When Sn₃PtLa₂ (space group Pmm2, #25) is calculated with DFT (r2SCAN), the unit cell volume is 167.6 Å³ and the number of formula units Z is 1.